{"compound": "O1-NiO2", "space_group": "P-3m1", "system": "Ni 2p3/2 core level", "method": "r²SCAN+U", "binding energy below the valence band edge [eV]": 857.59}
{"compound": "Ca5OSe4", "space_group": "I-4m2", "method": "HSE", "computed energy gap [eV]": 3.76}
{"compound": "HfTa2Fe3", "space_group": "P4/mmm", "method": "r²SCAN", "electronic DOS at the Fermi energy [per eV per atom]": 0.56}
{"compound": "Zr2CoPt9", "space_group": "P4/mmm", "method": "r²SCAN", "magnitude of the Co quadrupole coupling constant [MHz]": 30.8, "highest NQR transition frequency for Co [MHz]": 6.61}
{"compound": "melilite-type strontium magnesium disilicate", "system": "free carriers (electrons)", "method": "HSE06 + spin-orbit coupling", "Seebeck coefficient at 600 K and a carrier concentration of 1e+18 cm⁻³ [μV K⁻¹]": -481, "Seebeck coefficient at 600 K and a carrier concentration of 1e+19 cm⁻³ [μV K⁻¹]": -286, "Seebeck coefficient at 600 K and a carrier concentration of 1e+20 cm⁻³ [μV K⁻¹]": -116}
{"compound": "amorphous Al2O3", "system": "interstitial Pt, mean over sites", "method": "HSE", "remark": "this method missed its lab check; a learned potential made the glass", "vertical defect level above E_v, charge state +1 to 0 [eV]": 4.15, "+1 → 0 charge transition level below the conduction band bottom, atoms fixed in the relaxed structure of charge state +1 [eV]": 1.32, "vertical defect level above E_v, charge state 0 to +1 [eV]": 0.73, "0 → +1 charge transition level below the conduction band bottom, atoms fixed in the relaxed structure of charge state 0 [eV]": 4.74, "vertical defect level above E_v, charge state -1 to 0 [eV]": 2.48, "-1 → 0 charge transition level below the conduction band bottom, atoms fixed in the relaxed structure of charge state -1 [eV]": 2.98}
{"compound": "TaVGe4", "space_group": "C2/m", "method": "r²SCAN", "computed band gap including spin-orbit coupling [eV]": 0.00}
{"compound": "Ti5Co6Ga", "space_group": "Immm", "method": "r²SCAN + spin-orbit coupling", "magnetic anisotropy energy density [MJ/m³]": 0.025, "E_MCA [meV per magnetic atom]": 0.0040, "magnetic anisotropy field H_K [T]": 0.17, "magnetic hardness parameter": 0.48, "BH_max limit [kJ/m³]": 26, "spin part of the magnetisation [T]": 0.36}
{"compound": "tetragonal lanthanum vanadate", "system": "free carriers (electrons)", "method": "r²SCAN + spin-orbit coupling", "Seebeck coefficient at 900 K and a carrier concentration of 1e+18 cm⁻³ [μV K⁻¹]": -669, "Seebeck coefficient at 900 K and a carrier concentration of 1e+19 cm⁻³ [μV K⁻¹]": -471, "Seebeck coefficient at 900 K and a carrier concentration of 1e+20 cm⁻³ [μV K⁻¹]": -276, "Seebeck coefficient at 900 K and a carrier concentration of 1e+21 cm⁻³ [μV K⁻¹]": -107}
{"compound": "BaMo3Se3", "space_group": "P63/m", "method": "r²SCAN", "298 K rms displacement ⟨u_c²⟩^(1/2) of barium atoms [Å]": 0.101, "root-mean-square displacement of barium perpendicular to the c axis at 298 K [Å]": 0.113, "298 K rms displacement ⟨u_c²⟩^(1/2) of molybdenum atoms [Å]": 0.059, "root-mean-square displacement of molybdenum perpendicular to the c axis at 298 K [Å]": 0.073, "298 K rms displacement ⟨u_c²⟩^(1/2) of selenium atoms [Å]": 0.084, "root-mean-square displacement of selenium perpendicular to the c axis at 298 K [Å]": 0.092}
{"compound": "YBO2Se", "space_group": "Cmc21", "method": "r²SCAN shifted to the HSE06 gap", "E_onset (direct absorption, α = 1/μm) [eV]": 3.85, "computed onset–gap separation (E_onset − E_gap) [eV]": 0.56, "E_onset (direct absorption, α = 10/μm) [eV]": 4.02, "α_dir(589 nm) [per μm]": 0.00, "theoretical maximum power conversion efficiency of a 0.5 μm thick solar cell from direct absorption [%]": 0.1}
{"compound": "Cm ScAl3N4(010) on P63/mmc Ru(10-11)", "method": "r²SCAN+rVV10", "remark": "this method missed its lab check", "bulk static ε_zz of the film material (z along the film normal)": 9.08, "bulk high-frequency dielectric constant of the film material along the film normal": 4.82}
{"compound": "SiO2", "space_group": "Fd-3m", "method": "PBE0@PBE", "computed energy gap [eV]": 7.98, "observed": "SiO2 (phase not stated): band gap 9.0 eV (300 K)"}
{"compound": "Ba2W2N5", "space_group": "C2/m", "method": "r²SCAN", "barium electric field gradient (V_zz) [×10²¹ V/m²]": -11.1, "asymmetry parameter η of the Ba EFG tensor": 0.72, "magnitude of the Ba quadrupole coupling constant [MHz]": 63.3, "highest NQR transition frequency for Ba [MHz]": 34.3, "tungsten electric field gradient (V_zz) [×10²¹ V/m²]": 30.3, "asymmetry parameter η of the W EFG tensor": 0.24}
{"compound": "Fm-3m TbTe(100) on Fm-3m MgO(100)", "method": "r²SCAN+rVV10", "remark": "this method failed a lab check: work of separation", "ideal work of separation [J m-2]": 0.429}
{"compound": "CaAlSiN3 (CASN)", "space_group": "P21", "system": "(100) surface plane, terminated by AlN over Ca, from the bulk band edges", "method": "r²SCAN", "surface ionization potential [eV]": 3.86}